Simulation summary

- Nd₂MgCu₂ (No. 127): r2SCAN meta-GGA shear modulus 17.2 GPa, Young's modulus E 47.0 GPa, negative ratio of transverse to axial strain 0.37, ρ_calc 6.28 g/cm³, bulk modulus B 58.7 GPa, universal elastic anisotropy index 0.63
- AuScS₂ (No. 166): r2SCAN meta-GGA shear modulus 18.5 GPa, Young's modulus E 51.2 GPa, negative ratio of transverse to axial strain 0.38, ρ_calc 5.59 g/cm³, bulk modulus B 59.5 GPa, universal elastic anisotropy index 7.0
- Cu(SeO₂)₂(AsF₆)₂ (No. 5): r2SCAN meta-GGA shear modulus 8.2 GPa, Young's modulus E 21.3 GPa, negative ratio of transverse to axial strain 0.31, ρ_calc 3.65 g/cm³, bulk modulus B 17.8 GPa, universal elastic anisotropy index 1.2
- CaAlO(BO₃) (No. 37): r2SCAN meta-GGA shear modulus 30 GPa, Young's modulus E 81 GPa
- Ag₂Zn₂Al (No. 15): r2SCAN meta-GGA shear modulus 42.9 GPa, Young's modulus E 113 GPa, negative ratio of transverse to axial strain 0.32, ρ_calc 7.97 g/cm³, bulk modulus B 103 GPa, universal elastic anisotropy index 0.16
- ScHf5N5 (C2/m): r2SCAN meta-GGA shear modulus 143 GPa, Young's modulus E 357 GPa
- Ti₃Ta₂Nb₂ (No. 12): r2SCAN meta-GGA shear modulus 41.5 GPa, Young's modulus E 114 GPa, negative ratio of transverse to axial strain 0.37, ρ_calc 9.30 g/cm³, bulk modulus B 148 GPa, universal elastic anisotropy index 0.32
- ZnTiV(PO₄)₃ (No. 161): r²SCAN+U shear modulus 52 GPa, Young's modulus E 140 GPa
- CaRu2Ge2 (I4/mmm): r2SCAN meta-GGA shear modulus 56.0 GPa, Young's modulus E 144 GPa, negative ratio of transverse to axial strain 0.29, ρ_calc 7.13 g/cm³, bulk modulus B 112 GPa, universal elastic anisotropy index 0.22
- Sr2CoPdN (P4/mmm): r2SCAN meta-GGA shear modulus 36.4 GPa, Young's modulus E 93.3 GPa, negative ratio of transverse to axial strain 0.28, ρ_calc 5.75 g/cm³, bulk modulus B 68.4 GPa, universal elastic anisotropy index 1.5
- W₂MoAl (No. 40): r2SCAN meta-GGA shear modulus 146 GPa, Young's modulus E 367 GPa, negative ratio of transverse to axial strain 0.26, ρ_calc 13.3 g/cm³, bulk modulus B 256 GPa, universal elastic anisotropy index 0.22
- V₄Mo₃Sn (No. 123): r2SCAN meta-GGA shear modulus 83.9 GPa, Young's modulus E 222 GPa, negative ratio of transverse to axial strain 0.33, ρ_calc 8.46 g/cm³, bulk modulus B 212 GPa, universal elastic anisotropy index 0.10
- Ce₂Br₅ (No. 11): r²SCAN+U shear modulus 13.3 GPa, Young's modulus E 33.1 GPa, negative ratio of transverse to axial strain 0.24, ρ_calc 4.91 g/cm³, bulk modulus B 19.7 GPa, universal elastic anisotropy index 0.76
- Ca2Pd3Cu (R-3m): r2SCAN meta-GGA shear modulus 39.4 GPa, Young's modulus E 104 GPa, negative ratio of transverse to axial strain 0.32, ρ_calc 7.04 g/cm³, bulk modulus B 97.7 GPa, universal elastic anisotropy index 0.38
- YScPd4Al2 (P-6m2): r2SCAN meta-GGA shear modulus 38.9 GPa, Young's modulus E 105 GPa, negative ratio of transverse to axial strain 0.35, ρ_calc 7.14 g/cm³, bulk modulus B 121 GPa, universal elastic anisotropy index 0.05
- Cu2MnTi3Se8 (R-3m): r2SCAN meta-GGA shear modulus 29.0 GPa, Young's modulus E 77.1 GPa, negative ratio of transverse to axial strain 0.33, ρ_calc 5.44 g/cm³, bulk modulus B 75.6 GPa, universal elastic anisotropy index 0.35
- PdAu4Zn (C2/m): r2SCAN meta-GGA shear modulus 29.8 GPa, Young's modulus E 84.0 GPa, negative ratio of transverse to axial strain 0.41, ρ_calc 16.2 g/cm³, bulk modulus B 155 GPa, universal elastic anisotropy index 1.6
- Sc₁₇Ti₄Ta₄C₂₁ (No. 2): r2SCAN meta-GGA shear modulus 120 GPa, Young's modulus E 287 GPa
- AgGaSeS (No. 9): r2SCAN meta-GGA shear modulus 19 GPa, Young's modulus E 51 GPa
- HfPt₅Si (No. 123): r2SCAN meta-GGA shear modulus 92.9 GPa, Young's modulus E 247 GPa, negative ratio of transverse to axial strain 0.33, ρ_calc 17.7 g/cm³, bulk modulus B 241 GPa, universal elastic anisotropy index 0.36
- Sr₂InN (No. 63): r2SCAN meta-GGA shear modulus 25 GPa, Young's modulus E 62 GPa
- α-Mn-type Zr₅Re₂₄: r2SCAN meta-GGA shear modulus 105 GPa, Young's modulus E 283 GPa, negative ratio of transverse to axial strain 0.35, ρ_calc 17.7 g/cm³, bulk modulus B 316 GPa, universal elastic anisotropy index 0.16
- TiNiZn (No. 63): r2SCAN meta-GGA shear modulus 54.9 GPa, Young's modulus E 147 GPa, negative ratio of transverse to axial strain 0.34, ρ_calc 7.12 g/cm³, bulk modulus B 154 GPa, universal elastic anisotropy index 2.3
- VCr₅ (No. 65): r2SCAN meta-GGA shear modulus 97.7 GPa, Young's modulus E 229 GPa, negative ratio of transverse to axial strain 0.17, ρ_calc 6.65 g/cm³, bulk modulus B 116 GPa, universal elastic anisotropy index 0.28
- PtCu₃ (No. 139): r2SCAN meta-GGA shear modulus 56.8 GPa, Young's modulus E 155 GPa, negative ratio of transverse to axial strain 0.36, ρ_calc 12.8 g/cm³, bulk modulus B 189 GPa, universal elastic anisotropy index 1.4
- ZrNb₃O₆ (No. 148): r2SCAN meta-GGA shear modulus 65 GPa, Young's modulus E 171 GPa
- Zr₃Ni₄Sb₄ (No. 121): r2SCAN meta-GGA shear modulus 68.7 GPa, Young's modulus E 172 GPa, negative ratio of transverse to axial strain 0.25, ρ_calc 7.47 g/cm³, bulk modulus B 117 GPa, universal elastic anisotropy index 0.04
- TiNb₂V (No. 123): r2SCAN meta-GGA shear modulus 19.4 GPa, Young's modulus E 55.6 GPa, negative ratio of transverse to axial strain 0.43, ρ_calc 6.99 g/cm³, bulk modulus B 135 GPa, universal elastic anisotropy index 1.7
- ordered Ba₀.₅Sr₀.₅Si (No. 38): r2SCAN meta-GGA shear modulus 26.7 GPa, Young's modulus E 65.5 GPa, negative ratio of transverse to axial strain 0.23, ρ_calc 3.91 g/cm³, bulk modulus B 39.2 GPa, universal elastic anisotropy index 0.69
- Ba₂Cu₃AgSb₄ (No. 115): r²SCAN+rVV10 shear modulus 29.5 GPa, Young's modulus E 77.0 GPa, negative ratio of transverse to axial strain 0.30, ρ_calc 7.31 g/cm³, bulk modulus B 65.4 GPa, universal elastic anisotropy index 0.24
- Ba₂MoO₅ (No. 62): r2SCAN meta-GGA shear modulus 44 GPa, Young's modulus E 112 GPa
- HfPdCuAl (F-43m): r2SCAN meta-GGA shear modulus 42.2 GPa, Young's modulus E 116 GPa, negative ratio of transverse to axial strain 0.38, ρ_calc 10 g/cm³, bulk modulus B 160 GPa, universal elastic anisotropy index 1.5